Calculated properties

Al3PAs2 (space group I-4m2, No. 119) was studied in SevenNet-0 (machine-learned potential), where its unit cell volume equals 270.6 Å³, its number of atoms in the cell equals 12 and its volume per atom equals 22.55 Å³.
La2Ni5C3 (space group P4/mbm, No. 127) was studied in r2SCAN, where its volume of the conventional unit cell (Z = 2) equals 275.6 Å³.
Within LDA, trigonal BaSi2 (space group P-3m1) is found to have a unit-cell volume (Z = 1) of 72.53 Å³.
Cd3Zn4Se7 (space group R3m, No. 160) was studied in r2SCAN, where its unit cell volume (hexagonal axes, 42 atoms) equals 1061 Å³.
Within r2SCAN+rVV10, C8H20Br2CoO6 (space group P-1) is found to have a unit cell volume of 344.8 Å³, a number of formula units Z of 1 and a volume per atom of 9.320 Å³.
MgSnP2 (space group P-4m2, No. 115) was studied in r2SCANh, where its volume of the unit cell equals 98.92 Å³ and its number of atoms in the cell equals 4.
Mg2Hg3S4Te (space group R3m, No. 160) was studied in MACE-MPA-0 (machine-learned potential), where its unit cell volume (hexagonal axes) equals 836.1 Å³ and its number of formula units Z equals 3.
Within r2SCAN+U, Ac2NiTcO6 (space group P4/mmm, No. 123) is found to have a unit-cell volume of 128.2 Å³ and a number of formula units Z of 1.
LiCu3Br3Cl (space group R3m, No. 160) was studied in r2SCAN+rVV10, where its volume of the conventional unit cell (hexagonal axes, 24 atoms) equals 520.8 Å³ and its volume per atom equals 21.70 Å³.
Ti3Ru2Os2Sb2 (space group R-3m) was studied in r2SCAN, where its volume of the unit cell (hexagonal axes, Z = 3) equals 505.2 Å³.
Within PBE, CdZnC2S6 (space group R-3) is found to have a volume of the conventional unit cell (hexagonal axes) of 576.2 Å³ and a number of formula units Z of 3.
Within r2SCAN, BaSrAs2 (space group P-6m2, No. 187) is found to have a unit-cell volume of 135.7 Å³ and a number of formula units Z of 1.